With r²SCAN+rVV10, we obtain for SbSc₃Te₂ (C2/c, monoclinic) an electric field gradient (EFG) V_zz at antimony nuclei of -1.77 ×10²¹ V/m², a η of the EFG at Sb of 0.24, an abs(C_Q) for Sb of 23.3 MHz and a max. NQR freq. (Sb) of 6.91 MHz.